Calculated properties

* MgIn3Sn4 in P4/mmm: r²SCAN g(E$_F$) 0.44 per eV per atom
* orthorhombic Y$_3$Zn$_2$Ga$_9$ in Immm: r²SCAN g(E$_F$) 0.23 per eV per atom
* BaNi2Ga2 in P21/c: r²SCAN g(E$_F$) 0.50 per eV per atom
* orthorhombic Ca$_2$LaIr in Pnma: r²SCAN g(E$_F$) 0.59 per eV per atom
* spinel Yb$_2$CdSe$_4$: r2SCAN+rVV10 g(E$_F$) 0.52 per eV per atom
* tetragonal CrNiRh$_6$ in P4/mmm: r²SCAN g(E$_F$) 0.92 per eV per atom
* orthorhombic BaCu$_2$Zn$_5$ in Immm: r²SCAN g(E$_F$) 0.49 per eV per atom
* RbSnGeTe3 in Cmcm: r2SCAN+rVV10 g(E$_F$) 0.17 per eV per atom
* monoclinic HfV$_2$Ni$_4$As$_4$ in Pm: r²SCAN g(E$_F$) 0.34 per eV per atom
* orthorhombic BaInSn in Imm2: r²SCAN g(E$_F$) 0.13 per eV per atom
* orthorhombic Ca$_4$Al$_3$Si in Pmm2: r²SCAN g(E$_F$) 0.64 per eV per atom